C2 Ta2 Ti1 (Immm) | PBEsol | lowest optical phonon at the zone centre (negative if imaginary) 161.1 cm⁻¹ | electron-phonon coupling constant λ 0.401 | electrons' mean free path at 300 K 6.064 nm